Formula; Space group; Method; Result
Y2Be2O5 (yttrium beryllium oxide); C2/c; DFT (r2SCAN); "volume of the unit cell 367.6 Å³; number of formula units Z 4"
CdB2PbO6; R-3; DFT (r2SCAN); unit-cell volume (hexagonal axes, 30 atoms) 339.1 Å³
La2ZrSe5; Pnma; r2SCAN+rVV10; "unit cell volume 793.9 Å³; number of formula units Z 4; volume per atom 24.81 Å³"
ordered Sn0.5Ge0.5Pb2; P3m1; DFT (PBEsol); "volume of the conventional unit cell (12 atoms) 442.7 Å³; volume per atom 36.89 Å³"
MgSb2 (magnesium antimonide); I4122; DFT (r2SCAN); "unit cell volume 375.2 Å³; number of atoms in the cell 12"
rutile tin dioxide; -; DFT (LDA); "volume of the conventional unit cell 70.51 Å³; number of atoms in the cell 6"
intermetallic La2Pd4CuZn3; P-4m2; DFT (r2SCAN); volume of the unit cell (10 atoms) 189.9 Å³
chalcopyrite CuGaS2; I-42d; DFT (PBEsol); "volume of the conventional unit cell 291.6 Å³; number of formula units Z 4"
ZnCo2Ge; Fm-3m; DFT (PBE); "cell volume 189.6 Å³; number of atoms in the cell 16"
Sc4Ru3Si; P4/mmm; DFT (r2SCAN); "conventional cell volume 132.8 Å³; number of formula units Z 1"
PtFePdNi; P2/m; DFT (PBEsol); "unit-cell volume 52.58 Å³; number of atoms in the cell 4"
In4SbP3; Amm2; r2SCAN+rVV10; cell volume V (16 atoms) 442.2 Å³
CsNaLu3F11 (cesium sodium lutetium fluoride); P-6m2; DFT (PBE); "cell volume V 269.3 Å³; number of formula units Z 1; volume per atom 16.83 Å³"
diniobium carbide; P-3m1; PET-OMat-S (machine-learned potential); volume of the unit cell (Z = 1) 42.91 Å³
ordered Al0.75In0.25N; C2/m; DFT (PBEsol); "cell volume 149.6 Å³; number of atoms in the cell 16"
3R-silver gallium oxide; -; r2SCANh; "volume of the conventional unit cell (hexagonal axes, 12 atoms) 142.6 Å³; volume per atom 11.88 Å³"
BaSrHf2O6 (barium strontium hafnium oxide); Cmcm; DFT (r2SCAN); unit cell volume (40 atoms) 566.0 Å³
ordered In0.4Ga0.6N; I-4m2; SevenNet-l3i5 (machine-learned potential); "unit cell volume 268.0 Å³; number of atoms in the cell 20"
Hf2ZrTe5Se; Cm; rVV10; "unit cell volume 551.0 Å³; number of atoms in the cell 18"
HfVC (hafnium vanadium carbide); Pmn21; r2SCAN+SOC; "unit-cell volume 80.57 Å³; number of formula units Z 2"
AgGaSe2; Aem2; MACE-MPA-0 (machine-learned potential); "cell volume V (Z = 8) 838.1 Å³; volume per atom 26.19 Å³"
B2P3; Cm; r2SCAN+rVV10; "conventional cell volume (Z = 8) 531.6 Å³; volume per atom 13.29 Å³"
NdAlSi; I41md; DFT (r2SCAN); "volume of the conventional unit cell (12 atoms) 260.2 Å³; volume per atom 21.68 Å³"
K2CaMgF6 (potassium calcium magnesium fluoride); Fm-3m; DFT (r2SCAN); "unit cell volume 587.6 Å³; number of formula units Z 4"
Mg2HgZnO4; P4mm; MACE-MPA-0 (machine-learned potential); "cell volume 94.64 Å³; number of atoms in the cell 8; volume per atom 11.83 Å³"
C12H18Cu4I4N4; P-1; r2SCAN+rVV10; "unit cell volume (42 atoms) 488.5 Å³; volume per atom 11.63 Å³"
hafnium(IV) nitride; P-1; DFT (PBEsol); cell volume V (Z = 2) 181.4 Å³
NiTa2; Fm-3m; PET-OMat-S (machine-learned potential); unit cell volume (12 atoms) 209.7 Å³
CsLiCeTe3 (cesium lithium cerium telluride); P21/m; r2SCAN+rVV10; conventional cell volume (12 atoms) 458.9 Å³
LiNdS2; I41/amd; r2SCAN+rVV10; unit cell volume (Z = 4) 357.1 Å³
Cd3SnP2S2; P3m1; r2SCAN+rVV10; "conventional cell volume (8 atoms) 207.9 Å³; volume per atom 25.99 Å³"
Ta3C (tantalum carbide); P21/m; DFT (r2SCAN); "unit-cell volume 241.0 Å³; number of atoms in the cell 16; volume per atom 15.06 Å³"